Simulation summary

PdAg (P6̄m2, hexagonal) | DFT-PBEsol | entropy at 298.15 K: 75.42 J/(mol K)
NbGe₂ (I4/mmm, tetragonal) | DFT-r2SCAN | entropy at 298.15 K: 94.08 J/(mol K)
BaCaSe₂ (R3̄m, rhombohedral) | DFT-r2SCAN | entropy at 298.15 K: 161.24 J/(mol K)
Ba₄SSe₃ (P4/mmm, tetragonal) | DFT-r2SCAN | entropy at 298.15 K: 353.36 J/(mol K)
B₂CS (I4̄2d, tetragonal) | DFT-PBEsol | entropy at 298.15 K: 29.080 J/(mol K)
hcp Ag | DFT-PBEsol | entropy at 298.15 K: 41.73 J/(mol K) [experimental value: Ag (native silver, Fm-3m): standard entropy = 42.55 J/(mol K) (298 K)]
SrS₂ (I4/mcm, tetragonal) | DFT-PBEsol | entropy at 298.15 K: 97.53 J/(mol K)
VMo₂ (I4/mmm, tetragonal) | DFT-r2SCAN | entropy at 298.15 K: 78.60 J/(mol K)